Calculated properties

Task: estimate the r2SCAN+U result for the (2-1-16) surface of FeIn(BO3)2 in R-3 (ending in O over B, O, O, O, FeIn and O).
Answer: outer atoms move out from slab middle (O) -1.69 Å

Task: estimate the DFT (r2SCAN) result for tetragonal Tb2Ti2O5S2 (001) in No. 139 (outermost layer S, subsurface Tb).
Answer: outer atoms move out from slab middle (S) 0.04 Å

Q: What does DFT (r2SCAN) give for tetragonal CaIr2ZnSi (100) in No. 129 (outermost layer CaIr2ZnSi, subsurface CaIr2ZnSi)?
A: The outer atoms move out from slab middle (Ca) is -0.09 Å, the outer atoms move out from slab middle (Zn) is -0.04 Å and the outer atoms move out from slab middle (Si) is 0.03 Å.

Q: What does DFT (r2SCAN) give for a (010)-oriented surface of paracostibite (CoSbS) (outermost layer Sb, subsurface Co)?
A: The outer atoms move out from slab middle (Sb) is 0.03 Å.